Calculated properties

r2SCAN meta-GGA run on Y2IrO6 [P42/mnm] finished: energy above the ground-state hull = 74 meV atom⁻¹, cohesive energy E_c = 6.03 eV/atom, density = 6.38 g cm⁻³, formation energy with SOC = -2.443 eV/atom
HSE06 hybrid DFT run on AlIrF6 [R-3] finished: ε_inf = 2.46, optical refractive index = 1.57, linear birefringence = 0.014, below-gap reflectance = 0.049, electronic polarizability = 7.06 Å³ per formula unit
r2SCAN meta-GGA run on Ge2IrPt [P2_1/m, no. 11] finished: real permittivity ε′ at 633 nm = 8.8, ε_2 at 633 nm = 17
r2SCAN+rVV10 run on AgMg(110)/rock salt-type MgO(001) (remark: this method failed a lab check: a work of adhesion's change between two substrates) finished: ideal work of separation (W_sep) = 0.53 J m-2, work of adhesion (capped at twice the metal surface energy) = 0.53 J m-2, Young–Dupré contact angle = 121 degrees
r2SCAN+rVV10 run on CsAsTe2 [P21/c] finished: cell volume per atom = 38 Å³ per atom
r2SCAN meta-GGA run on LaV2Al20 [Fd-3m] finished: vibrational free energy F_vib at T = 50 K = 44 meV atom⁻¹, vibrational free energy F_vib at T = 100 K = 42 meV atom⁻¹, vibrational free energy F_vib at T = 200 K = 30 meV atom⁻¹, vibrational free energy F_vib at T = 298 K = 9 meV atom⁻¹, vibrational free energy F_vib at T = 600 K = -98 meV atom⁻¹, vibrational free energy F_vib at T = 1000 K = -297 meV atom⁻¹
vdW-DF3-opt1 run on 1T-TiTe2 [P-3m1] finished: average DOS within approximately ±0.2 eV of the Fermi level = 0.484 states/eV per atom, average electron speed at the Fermi level = 4.316 10⁵ m/s, modulus of rigidity (Hill average) = 24.19 GPa, VRH-averaged elastic modulus E = 59.80 GPa, elastic stiffness coefficient c11 = 87.53 GPa, elastic stiffness coefficient c12 = 23.82 GPa
r2SCAN meta-GGA run on MgNbRu2 [P4/mmm, no. 123] finished: Drude plasma frequency = 5.52 eV, root-mean-square Fermi velocity = 5.66 ×10⁵ m/s, bulk resistivity × electron mean free path = 10.3 ×10⁻¹⁶ Ω m², lowest Drude plasma frequency = 4.96 eV, ω_p,max = 6.51 eV, ρλ product along the best axis = 8.33 ×10⁻¹⁶ Ω m²
r2SCAN meta-GGA run on (100)-oriented wurtzite-derived Mg2N3Sb surface [Cmc2_1, no. 36] finished: surface energy σ = 1.4 J m-2
DFT (PBEsol) run on Cu2SnTe3 [Imm2, no. 44], at a pressure of 3 GPa finished: average DOS within approximately ±0.2 eV of the Fermi level = 0.125 states/eV per atom
DFT (PBEsol) run on BaSnZnSb2 [Cmc21], at 1 GPa (remark: without LO-TO splitting) finished: highest phonon wavenumber at q = 0 (without LO–TO splitting) = 158 1/cm
DFT (PBEsol) run on AlMg3Y4 [P4/mmm, no. 123] finished: incompressibility = 49 GPa
r2SCAN+rVV10 run on Br4NbOTl [C2, no. 5] finished: constant-volume specific heat capacity at 298 K = 0.256 kJ/(kg K)
r2SCAN meta-GGA run on La2Sn5 [Cmmm, no. 65] finished: electronic DOS at the Fermi energy = 0.37 per eV per atom
r2SCAN meta-GGA run on AgMoO6Te [P-31c, no. 163] finished: EFG tensor eigenvalue V_zz for Ag = 1.55 ×10²¹ V/m², (V_xx − V_yy)/V_zz at the Ag site = 0.23, EFG tensor eigenvalue V_zz for Mo = -10.2 ×10²¹ V/m², (V_xx − V_yy)/V_zz at the Mo site = 0.45, Mo NQCC (absolute value) = 5.41 MHz, frequency of the uppermost Mo NQR line = 1.56 MHz
HSE06 hybrid DFT run on Cd2Ga2O5 [R3m, no. 160], keeping the Cd2In2O5 lattice finished: theoretical bandgap = 1.2 eV
r2SCAN+rVV10 run on hexagonal YCu5(0001)/tetragonal InGaAs2(001) [zincblende (100)] stack finished: minimum distance across the interface d_min = 2.34 Å, potential step due to the interface dipole = -0.50 eV
r2SCAN meta-GGA run on O7PSr2V [Cm, no. 8] (remark: signs depend on the cell's orientation) finished: piezoelectric matrix element e11 (stress-charge form) = 0.07 C/m², piezoelectric matrix element e12 (stress-charge form) = 0.07 C/m², piezoelectric matrix element e13 (stress-charge form) = 0.09 C/m², piezoelectric matrix element e15 (stress-charge form) = -0.01 C/m², piezoelectric matrix element e24 (stress-charge form) = -0.03 C/m², piezoelectric matrix element e26 (stress-charge form) = -0.07 C/m²
r2SCAN meta-GGA run on V13W3 [Amm2] finished: V 3d PDOS at E_F (states/eV/V atom) = 1.38, W 5d PDOS at E_F (states/eV/W atom) = 0.60
r2SCAN meta-GGA run on TaW7 [P4/mmm, no. 123] finished: cell parameter a = 4.505 Å, lattice parameter c = 6.373 Å, density = 18.84 g cm⁻³, ⟨d_NN⟩ = 2.755 Å, shortest Ta–neighbor distance in the first coordination shell = 2.768 Å, d_max from Ta to its first coordination shell = 2.768 Å
r2SCAN meta-GGA run on Ir2O5 [C2/c, no. 15] finished: Ir 5d PDOS at E_F (states/eV/Ir atom) = 0.68, O 2p PDOS at E_F (states/eV/O atom) = 0.28
r2SCAN+rVV10 with HSE06 band edges run on Mg2Na14Te9 [P-3, no. 147], Co at the Mg position finished: zero-phonon line energy E_ZPL for capture of a hole by the defect with charge -1 = 2.57 eV, relaxation energy E_rel (hole capture, initial charge -1) = 0.32 eV, mean phonon energy ħω for hole capture at q = -1 = 20 meV, lower-bound Huang-Rhys factor for capture of a hole by the defect with charge -1 = 16.4, classical hole capture barrier (q = -1) = 3.91 eV, emission peak energy for radiative hole capture in charge state -1 = 2.24 eV
r2SCAN meta-GGA run on IrO4Ta [I4_1md, no. 109] (remark: signs depend on the cell's orientation) finished: piezoelectric matrix element e15 (stress-charge form) = -0.50 C/m², piezoelectric matrix element e31 (stress-charge form) = -0.03 C/m², piezoelectric matrix element e33 (stress-charge form) = 1.21 C/m²
r2SCAN meta-GGA run on Li2O3Pt [C2/m, no. 12] finished: E_coh with spin-orbit coupling = 4.31 eV/atom
r2SCAN with hybrid band edges run on Sc0.8Y0.2O1.5 on a Si substrate (remark: a learned potential made the glass; this method failed its lab check) finished: conduction-band offset ΔE_c (Sc0.8Y0.2O1.5 relative to Si) = 1.715 eV, valence-band offset ΔE_v (hole barrier) = 3.122 eV
G0W0 from r2SCAN (with r2SCAN's spin-orbit coupling added) run on YVO4 [I41/amd] finished: theoretical spin-orbit-corrected G0W0 minimum direct gap = 5.20 eV, theoretical ΔE_g (direct minus fundamental, SOC-corrected G0W0) = 0.00 eV
r2SCAN+rVV10 run on CrPSe4 [C2/m, no. 12] finished: EFG tensor eigenvalue V_zz for Cr = -2.52 ×10²¹ V/m², (V_xx − V_yy)/V_zz at the Cr site = 0.20, Cr NQCC (absolute value) = 9.16 MHz, frequency of the uppermost Cr NQR line = 4.61 MHz, EFG tensor eigenvalue V_zz for P = 2.10 ×10²¹ V/m², (V_xx − V_yy)/V_zz at the P site = 0.67
HSEsol run on LaSb3Se2Te7 [C222_1, no. 20] finished: ΔH_f = -0.4 eV/atom
r2SCAN meta-GGA run on F8GeZn2 [C2/m, no. 12] finished: rms displacement of Zn along the a axis at 298 K = 0.086 Å, rms displacement of Zn along the b axis at 298 K = 0.091 Å, Zn c-axis RMS displacement at 298 K = 0.108 Å, rms displacement of Ge along the a axis at 298 K = 0.079 Å, rms displacement of Ge along the b axis at 298 K = 0.073 Å, Ge c-axis RMS displacement at 298 K = 0.089 Å
r2SCAN meta-GGA run on La5PtZn2 [Pbam, no. 55] finished: per-atom electron population of the occupied Zn(3d) states = 9.9, occupied Zn 3d band center relative to the Fermi level = -7.12 eV
HSE06 + SOC run on arsenopyrite-type RuSbTe, hole transport finished: thermopower at 600 K for a doping level of 1e+18 cm⁻³ = 618 μV K⁻¹, thermopower at 600 K for a doping level of 1e+19 cm⁻³ = 421 μV K⁻¹, thermopower at 600 K for a doping level of 1e+20 cm⁻³ = 238 μV K⁻¹, thermopower at 600 K for a doping level of 1e+21 cm⁻³ = 113 μV K⁻¹
r2SCAN meta-GGA run on Au2Ca [P6_3/mmc, no. 194] finished: reflectance at a wavelength of 450 nm = 53 %, reflectance at a wavelength of 550 nm = 53 %, reflectance at a wavelength of 633 nm = 48 %, reflectance at a wavelength of 650 nm = 47 %